Calculated properties

According to r2SCAN+U, rhombohedral NiAl2O4 (nickel aluminum oxide) (R3m, #160) has a V/N of 9.4 Å^3/atom.
According to rev-vdW-DF2, tetragonal BaPbF4 (barium lead fluoride) (P4/nmm, #129) has a net magnetic moment μ of 0.00 μB per atom.